With PBEsol, we obtain for KIrSe2 [R-3m, No. 166] an elastic stiffness constant C13 of 36.78 GPa, an elastic stiffness constant C33 of 65.51 GPa, an elastic stiffness constant C44 of 29.65 GPa, a Poisson's ratio νH in the Hill approximation of 0.266, a longitudinal acoustic velocity (polycrystalline average) of 3.854 km s⁻¹ and a transverse elastic wave velocity in the polycrystal of 2.177 km s⁻¹. Calculations on Mg3Zn4S5Se2 [R3m, No. 160] with PBEsol yield an elastic stiffness constant C13 of 40.70 GPa, an elastic stiffness constant C33 of 118.8 GPa, an elastic stiffness constant C44 of 16.28 GPa, a Poisson's ratio νH in the Hill approximation of 0.342, a longitudinal acoustic velocity (polycrystalline average) of 5.101 km s⁻¹ and a transverse elastic wave velocity in the polycrystal of 2.500 km s⁻¹. Calculations on BaCaBiBr [R-3m, No. 166] (on the lattice of BaCaSbBr) with PBEsol yield an elastic stiffness constant C13 of 24.44 GPa, an elastic stiffness constant C33 of 41.84 GPa, an elastic stiffness constant C44 of 19.38 GPa, a Poisson's ratio νH in the Hill approximation of 0.321, a longitudinal acoustic velocity (polycrystalline average) of 3.112 km s⁻¹ and a transverse elastic wave velocity in the polycrystal of 1.599 km s⁻¹. With SG4, we obtain for Ru2GaAl [P4/mmm, No. 123] an elastic stiffness constant C13 of 170.8 GPa, an elastic stiffness constant C33 of 337.0 GPa, an elastic stiffness constant C44 of 137.6 GPa, a Poisson's ratio νH in the Hill approximation of 0.286, a longitudinal acoustic velocity (polycrystalline average) of 6.352 km s⁻¹ and a transverse elastic wave velocity in the polycrystal of 3.475 km s⁻¹. Calculations on RbLiS [P4/nmm, No. 129] with PBEsol yield an elastic stiffness constant C13 of 17.95 GPa, an elastic stiffness constant C33 of 39.09 GPa, an elastic stiffness constant C44 of 13.66 GPa, a Poisson's ratio νH in the Hill approximation of 0.244, a longitudinal acoustic velocity (polycrystalline average) of 4.054 km s⁻¹ and a transverse elastic wave velocity in the polycrystal of 2.360 km s⁻¹. Calculations on CaAg2S2 [P-3m1, No. 164] with PBEsol yield an elastic stiffness constant C13 of 49.33 GPa, an elastic stiffness constant C33 of 104.1 GPa, an elastic stiffness constant C44 of 32.76 GPa, a median energy of optical excitations of 4.841 eV, a Poisson's ratio νH in the Hill approximation of 0.313 and a longitudinal acoustic velocity (polycrystalline average) of 4.555 km s⁻¹. Calculations on AuAlS2 [P42/m, No. 84] with PBEsol yield an elastic stiffness constant C13 of 8.46 GPa, an elastic stiffness constant C33 of 72.75 GPa, an elastic stiffness constant C44 of 6.30 GPa, a Poisson's ratio νH in the Hill approximation of 0.241, a longitudinal acoustic velocity (polycrystalline average) of 2.216 km s⁻¹ and a transverse elastic wave velocity in the polycrystal of 1.295 km s⁻¹. Calculations on Ni8Mg [I4/mmm] with PBEsol yield an elastic stiffness constant C13 of 150.6 GPa, an elastic stiffness constant C33 of 265.5 GPa, an elastic stiffness constant C44 of 129.8 GPa, a largest local spin magnetic moment μ_spin of 0.517 Bohr magnetons, a Poisson's ratio νH in the Hill approximation of 0.290 and a longitudinal acoustic velocity (polycrystalline average) of 6.087 km s⁻¹. Calculations on LiPtPd2 [P4/mmm, No. 123] with r2SCAN yield an elastic stiffness constant C13 of 139.1 GPa, an elastic stiffness constant C33 of 216.1 GPa, an elastic stiffness constant C44 of 87.07 GPa, a Poisson's ratio νH in the Hill approximation of 0.334, a longitudinal acoustic velocity (polycrystalline average) of 4.381 km s⁻¹ and a transverse elastic wave velocity in the polycrystal of 2.190 km s⁻¹. With HSE06, we obtain for TiCuAl2 [P4/mmm] an elastic stiffness constant C13 of 84.00 GPa, an elastic stiffness constant C33 of 188.4 GPa, an elastic stiffness constant C44 of 99.16 GPa, a Poisson's ratio νH in the Hill approximation of 0.234, a longitudinal acoustic velocity (polycrystalline average) of 6.937 km s⁻¹ and a transverse elastic wave velocity in the polycrystal of 4.086 km s⁻¹. With PBEsol, we obtain for SnGe3Si2N8 [R3m, No. 160] an elastic stiffness constant C13 of 100.0 GPa, an elastic stiffness constant C33 of 515.0 GPa, an elastic stiffness constant C44 of 130.8 GPa, a Poisson's ratio νH in the Hill approximation of 0.241, an empirical Vickers hardness estimate of 22.91 GPa and a longitudinal acoustic velocity (polycrystalline average) of 8.589 km s⁻¹.